Calculated properties

r2SCAN meta-GGA predicts that intermetallic La$_2$Rh$_4$ZnSn$_3$ in P-4m2 has an energy above hull of 27 meV/atom, a cohesive energy of 4.85 eV/atom, a states at Fermi level of 0.69 per eV per atom, an unenhanced Sommerfeld coefficient of 16.3 mJ/(mol K²), a density of 8.73 g/cm³ and a formation energy with spin-orbit coupling of -0.759 eV/atom.
r²SCAN+rVV10 gives monoclinic UAu₂Rb₂Te₄ in C2/m, monoclinic an energy above hull of 27 meV/atom, a cohesive energy of 3.66 eV/atom, a states at Fermi level of 0.27 per eV per atom, an unenhanced Sommerfeld coefficient of 5.76 mJ/(mol K²), a density of 7.10 g/cm³ and a formation energy with spin-orbit coupling of -0.840 eV/atom.
r2SCAN meta-GGA gives intermetallic TaNb$_2$Mo in P4/mmm an energy above hull of 31 meV/atom, a cohesive energy of 6.68 eV/atom, a states at Fermi level of 1.05 per eV per atom, an unenhanced Sommerfeld coefficient of 9.88 mJ/(mol K²), a density of 11.09 g/cm³ and a formation energy with spin-orbit coupling of -0.072 eV/atom.
r2SCAN meta-GGA gives intermetallic MnPd$_7$ in Cmmm an energy above hull of 3 meV/atom, a cohesive energy of 4.18 eV/atom, a states at Fermi level of 0.88 per eV per atom, an unenhanced Sommerfeld coefficient of 16.56 mJ/(mol K²) and a density of 11.12 g/cm³.
r2SCAN meta-GGA gives intermetallic LaNi$_2$Cu in R-3m an energy above hull of 14 meV/atom, a cohesive energy of 4.51 eV/atom, a states at Fermi level of 0.62 per eV per atom, an unenhanced Sommerfeld coefficient of 5.88 mJ/(mol K²) and a density of 8.55 g/cm³.
r2SCAN meta-GGA predicts that Sr2AgSn in P4/mmm has an energy above hull of 114 meV/atom, a cohesive energy of 2.91 eV/atom, a states at Fermi level of 0.40 per eV per atom, an unenhanced Sommerfeld coefficient of 3.76 mJ/(mol K²), a density of 5.35 g/cm³ and a formation energy with spin-orbit coupling of -0.479 eV/atom.
r²SCAN+rVV10 gives La2Ge2Bi in Cmmm an energy above hull of 56 meV/atom, a cohesive energy of 4.76 eV/atom, a states at Fermi level of 0.38 per eV per atom, an unenhanced Sommerfeld coefficient of 4.45 mJ/(mol K²), a density of 7.78 g/cm³ and a formation energy with spin-orbit coupling of -0.931 eV/atom.
r²SCAN+rVV10 predicts that the copper indium uranium telluride CuInUTe$_3$ in Cmcm has an energy above hull of 74 meV/atom, a cohesive energy of 3.98 eV/atom, a states at Fermi level of 0.33 per eV per atom, an unenhanced Sommerfeld coefficient of 4.68 mJ/(mol K²), a density of 7.38 g/cm³ and a formation energy with spin-orbit coupling of -0.584 eV/atom.
r2SCAN meta-GGA gives intermetallic HfPtCuZn in F-43m an energy above hull of 88 meV/atom, a cohesive energy of 4.95 eV/atom, a states at Fermi level of 0.50 per eV per atom, an unenhanced Sommerfeld coefficient of 4.68 mJ/(mol K²), a density of 13.49 g/cm³ and a formation energy with spin-orbit coupling of -0.592 eV/atom.
r²SCAN+rVV10 predicts that Cs$_3$CrSe$_2$S$_2$ in Fmm2 has an energy above hull of 105 meV/atom, a cohesive energy of 3.31 eV/atom, a states at Fermi level of 0.38 per eV per atom, an unenhanced Sommerfeld coefficient of 7.20 mJ/(mol K²) and a density of 3.87 g/cm³.
r2SCAN meta-GGA gives the magnesium rhodium tin boride Mg$_2$Rh$_5$SnB$_2$ in P4/mbm an energy above hull of 0.0 meV/atom, a cohesive energy of 5.26 eV/atom, a states at Fermi level of 0.21 per eV per atom, an unenhanced Sommerfeld coefficient of 4.9 mJ/(mol K²), a density of 8.68 g/cm³ and a formation energy with spin-orbit coupling of -0.631 eV/atom.
r2SCAN meta-GGA predicts that intermetallic CaLa$_2$Ni$_4$Ga$_2$ in C2/m has an energy above hull of 10 meV/atom, a cohesive energy of 4.25 eV/atom, a states at Fermi level of 0.61 per eV per atom, an unenhanced Sommerfeld coefficient of 13.05 mJ/(mol K²) and a density of 6.63 g/cm³.
r²SCAN+rVV10 gives RhPtBi6 in C2/m an energy above hull of 31 meV/atom, a cohesive energy of 3.56 eV/atom, a states at Fermi level of 0.55 per eV per atom, an unenhanced Sommerfeld coefficient of 10.40 mJ/(mol K²), a density of 11.12 g/cm³ and a formation energy with spin-orbit coupling of -0.092 eV/atom.
r2SCAN meta-GGA gives the lanthanum copper phosphide LaCu$_2$P$_2$ in P-3m1 an energy above hull of 33 meV/atom, a cohesive energy of 4.50 eV/atom, a states at Fermi level of 0.58 per eV per atom, an unenhanced Sommerfeld coefficient of 6.85 mJ/(mol K²) and a density of 5.91 g/cm³.
r²SCAN+rVV10 predicts that La5Bi4S in Immm has an energy above hull of 50 meV/atom, a cohesive energy of 4.93 eV/atom, a states at Fermi level of 0.31 per eV per atom, an unenhanced Sommerfeld coefficient of 7.3 mJ/(mol K²), a density of 7.60 g/cm³ and a formation energy with spin-orbit coupling of -1.478 eV/atom.
r2SCAN meta-GGA gives the yttrium zirconium indium nitride Y$_2$ZrInN in P4/mmm an energy above hull of 65 meV/atom, a cohesive energy of 5.30 eV/atom, a states at Fermi level of 0.38 per eV per atom, an unenhanced Sommerfeld coefficient of 4.55 mJ/(mol K²) and a density of 6.31 g/cm³.
r2SCAN meta-GGA gives BaPd2Au3 in P6/mmm an energy above hull of 0.0 meV/atom, a cohesive energy of 3.97 eV/atom, a states at Fermi level of 0.26 per eV per atom, an unenhanced Sommerfeld coefficient of 3.66 mJ/(mol K²), a density of 12.5 g/cm³ and a formation energy with spin-orbit coupling of -0.559 eV/atom.
r2SCAN meta-GGA predicts that intermetallic Cu$_5$ZnAl$_4$ in P4/mmm has an energy above hull of 42 meV/atom, a cohesive energy of 3.71 eV/atom, a states at Fermi level of 0.23 per eV per atom, an unenhanced Sommerfeld coefficient of 5.5 mJ/(mol K²) and a density of 6.38 g/cm³.
r2SCAN meta-GGA gives the copper palladium selenide CuPd$_4$Se$_8$ in R-3m an energy above hull of 52 meV/atom, a cohesive energy of 3.38 eV/atom, a states at Fermi level of 0.30 per eV per atom, an unenhanced Sommerfeld coefficient of 9.1 mJ/(mol K²) and a density of 6.66 g/cm³.
r2SCAN meta-GGA predicts that the lanthanum zirconium rhodium arsenide La$_2$ZrRh$_4$As$_3$ in P-4m2 has an energy above hull of 112 meV/atom, a cohesive energy of 5.47 eV/atom, a states at Fermi level of 0.60 per eV per atom, an unenhanced Sommerfeld coefficient of 14.1 mJ/(mol K²) and a density of 8.71 g/cm³.
r2SCAN meta-GGA predicts that Pt2ZnAl2 in P-3m1 has an energy above hull of 20 meV/atom, a cohesive energy of 4.91 eV/atom, a states at Fermi level of 0.29 per eV per atom, an unenhanced Sommerfeld coefficient of 3.45 mJ/(mol K²), a density of 10.61 g/cm³ and a formation energy with spin-orbit coupling of -0.880 eV/atom.
r2SCAN meta-GGA predicts that the palladium copper phosphide Pd$_2$Cu$_2$P in Ccc2 has an energy above hull of 6 meV/atom, a cohesive energy of 4.17 eV/atom, a states at Fermi level of 0.35 per eV per atom, an unenhanced Sommerfeld coefficient of 4.15 mJ/(mol K²) and a density of 9.08 g/cm³.
r2SCAN meta-GGA gives CuAu6Al in I4/mmm an energy above hull of 0.0 meV/atom, a cohesive energy of 3.66 eV/atom, a states at Fermi level of 0.23 per eV per atom, an unenhanced Sommerfeld coefficient of 4.40 mJ/(mol K²), a density of 16.16 g/cm³ and a formation energy with spin-orbit coupling of -0.160 eV/atom.
r2SCAN meta-GGA predicts that the calcium ruthenium iridium germanide CaRuIrGe$_2$ in I-4m2 has an energy above hull of 0.0 meV/atom, a cohesive energy of 5.32 eV/atom, a states at Fermi level of 0.48 per eV per atom, an unenhanced Sommerfeld coefficient of 5.60 mJ/(mol K²), a density of 8.83 g/cm³ and a formation energy with spin-orbit coupling of -0.662 eV/atom.
r2SCAN meta-GGA predicts that intermetallic Nb$_3$Cr$_8$Al in P3m1 has an energy above hull of 218 meV/atom, a cohesive energy of 4.10 eV/atom, a states at Fermi level of 0.56 per eV per atom, an unenhanced Sommerfeld coefficient of 15.8 mJ/(mol K²) and a density of 7.41 g/cm³.
r2SCAN meta-GGA predicts that intermetallic Sr$_2$LaPd$_2$ in P4/mbm has an energy above hull of 93 meV/atom, a cohesive energy of 3.67 eV/atom, a states at Fermi level of 0.72 per eV per atom, an unenhanced Sommerfeld coefficient of 8.55 mJ/(mol K²) and a density of 6.01 g/cm³.
r2SCAN meta-GGA predicts that intermetallic Sr$_2$Pd$_3$ZnAl$_4$ in P-4m2 has an energy above hull of 49 meV/atom, a cohesive energy of 3.81 eV/atom, a states at Fermi level of 0.51 per eV per atom, an unenhanced Sommerfeld coefficient of 12.1 mJ/(mol K²) and a density of 5.48 g/cm³.
r2SCAN meta-GGA gives intermetallic Ca$_3$GaAl$_3$ in C2/m an energy above hull of 56 meV/atom, a cohesive energy of 3.18 eV/atom, a states at Fermi level of 0.52 per eV per atom, an unenhanced Sommerfeld coefficient of 8.54 mJ/(mol K²) and a density of 2.53 g/cm³.
r2SCAN meta-GGA predicts that K6IrF12 in R-3 has an energy above hull of 68 meV/atom, a cohesive energy of 3.59 eV/atom, a states at Fermi level of 0.79 per eV per atom, an unenhanced Sommerfeld coefficient of 35.5 mJ/(mol K²), a density of 2.74 g/cm³ and a cohesive energy with spin-orbit coupling of 3.55 eV/atom.
r2SCAN meta-GGA predicts that intermetallic YNi$_2$Al$_{10}$ in Cmcm has an energy above hull of 63 meV/atom, a cohesive energy of 4.15 eV/atom, a states at Fermi level of 0.45 per eV per atom, an unenhanced Sommerfeld coefficient of 13.9 mJ/(mol K²) and a density of 3.92 g/cm³.
r2SCAN meta-GGA gives Y$_2$BiTeO$_8$ in Cmmm an energy above hull of 114 meV/atom, a cohesive energy of 5.21 eV/atom, a states at Fermi level of 0.14 per eV per atom, an unenhanced Sommerfeld coefficient of 4.0 mJ/(mol K²), a density of 6.30 g/cm³ and a formation energy with spin-orbit coupling of -2.205 eV/atom.
r²SCAN+rVV10 predicts that the uranium titanium antimonide U$_3$TiSb$_5$ in P6$_3$/mcm has an energy above hull of 0.0 meV/atom, a cohesive energy of 4.78 eV/atom, a states at Fermi level of 0.66 per eV per atom, an unenhanced Sommerfeld coefficient of 13.95 mJ/(mol K²), a density of 10.04 g/cm³ and a formation energy with spin-orbit coupling of -0.672 eV/atom.